r²SCAN+U run on FeVAsO6 [#102] finished: unit cell volume (Z = 2) = 175.5 Å³
vdW-DF2 run on Pd3Ag [#12] finished: cell volume V (8 atoms) = 140.9 Å³, volume per atom = 17.62 Å³
r²SCAN+rVV10 run on cubic perovskite SrSiO3 finished: volume of the unit cell = 48.82 Å³, number of formula units Z = 1, volume per atom = 9.764 Å³
r²SCAN+rVV10 run on Li2Ho2Zn15 [R-3m] finished: volume of the unit cell (hexagonal axes, 57 atoms) = 867.0 Å³
DFT-PBEsol run on TaVSe5 [#107] finished: conventional cell volume (14 atoms) = 505.6 Å³
r²SCAN+rVV10 run on Zr2Te7 [#162] finished: cell volume V (Z = 1) = 293.5 Å³, volume per atom = 32.61 Å³
DFT-PBEsol run on Hf4V4Si3Ge [#38] (remark: doubtful: it relaxed to a cell whose proportions differ from the given one's by over 8%) finished: conventional cell volume (24 atoms) = 376.7 Å³
DFT-r2SCAN run on BaSb2Xe5F22 [#69] finished: cell volume V (Z = 4) = 2317 Å³
DFT-r2SCAN run on BaSr2Cu [#166] finished: conventional cell volume (hexagonal axes, Z = 3) = 564.2 Å³, volume per atom = 47.02 Å³
DFT-r2SCAN run on L12 Pt3Zn [#221] finished: unit cell volume = 59.29 Å³, number of formula units Z = 1
DFT-r2SCAN run on Ba3Mo2O7 [#139] finished: cell volume = 355.7 Å³, number of atoms in the cell = 24, volume per atom = 14.82 Å³
DFT-PBEsol run on Ti4O7Te [#25] finished: unit cell volume = 163.8 Å³, number of atoms in the cell = 12
DFT-PBEsol run on La2Ru4GeSb3 [P-4m2] finished: unit-cell volume = 204.8 Å³, number of formula units Z = 1
DFT-r2SCAN run on Co2ZnSb [P-3m1] finished: unit cell volume = 139.1 Å³, number of atoms in the cell = 8, volume per atom = 17.39 Å³
DFT-r2SCAN run on HfTiO4 [#15] finished: unit cell volume = 250.6 Å³, number of atoms in the cell = 24
DFT-r2SCAN run on Nb2Ru2CN [#6] finished: unit cell volume = 75.48 Å³, number of atoms in the cell = 6, volume per atom = 12.58 Å³